HSE06 run on SrLiSn in P-6m2, No. 187 finished: cell volume V = 85.53 Å³, number of atoms in the cell = 3
PBEsol run on TaMoCo2 in P21/m, No. 11 finished: cell volume V = 104.8 Å³, number of atoms in the cell = 8
HSE06 run on ordered WGe0.25Si1.75 in P4mm, No. 99 finished: cell volume V (12 atoms) = 162.7 Å³
PBEsol run on Ba2Cd2Au4LiZn in C222, No. 21 finished: cell volume V (Z = 2) = 474.4 Å³
SevenNet-l3i5 (machine-learned potential) run on Al2CoNi in P4/mmm, No. 123 finished: cell volume V = 47.64 Å³, number of formula units Z = 1
r2SCAN run on TiCoB in Pnma, No. 62 finished: cell volume V (Z = 4) = 122.6 Å³, volume per atom = 10.22 Å³
r2SCAN run on Mg3Pt3In in R-3m finished: cell volume V (hexagonal axes, Z = 3) = 379.7 Å³
MACE-MPA-0 (machine-learned potential) run on NaBa2TaO5 in Immm, No. 71 finished: cell volume V = 325.0 Å³, number of formula units Z = 2